Computed values

At the HISS level, Ga2 Rh1 (space group I4/mcm, No. 140) (remark: doubtful) shows a unit cell volume of 199.7 Å³ and a number of formula units Z of 4.
At the PBE level, L12 ZnPt3 shows a cell volume (4 atoms) of 60.62 Å³.
According to r2SCAN, In1 Mo3 Te3 (space group P6_3/m, No. 176) has a volume of the conventional unit cell (14 atoms) of 367.2 Å³.
At the MACE-MPA-0 (machine-learned potential) level, hafnium monosilicide (HfSi) (space group Cmcm, No. 63) shows a unit cell volume of 136.7 Å³ and a number of formula units Z of 4.
At the PET-OMat-S (machine-learned potential) level, As1 In3 P1 Sb1 (space group Imm2, No. 44) shows a volume of the unit cell of 368.8 Å³ and a number of formula units Z of 2.
At the r2SCAN+rVV10 level, As1 Ge1 Se2 Th4 (space group P2/m, No. 10) shows a unit cell volume (8 atoms) of 214.5 Å³.
At the r2SCAN level, Bi2 Cu1 S5 Sn1 (space group Cmc2_1, No. 36) shows a unit cell volume (36 atoms) of 830.2 Å³.
At the HSE06 level, Li2 Mg1 S1 Se3 Sn1 (space group P1, No. 1) shows a conventional cell volume of 198.6 Å³, a number of formula units Z of 1 and a volume per atom of 24.83 Å³.
At the PET-OMAD-S (machine-learned potential) level, In3 Li1 Rh2 Y3 (space group P-62m, No. 189) shows a unit cell volume of 185.3 Å³ and a number of formula units Z of 1.
According to PBEsol, Al5 Ir1 Ti4 (space group P4/mmm, No. 123) has a cell volume of 154.2 Å³ and a number of atoms in the cell of 10.
At the GFN1-xTB (tight binding) level, Ge1 N8 Si5 (space group Pm, No. 6) shows a unit cell volume of 161.9 Å³ and a number of atoms in the cell of 14.
At the revTPSS level, Ba3 Se9 Ta2 (space group P2_1/c, No. 14) shows a cell volume V (Z = 4) of 1596 Å³ and a volume per atom of 28.50 Å³.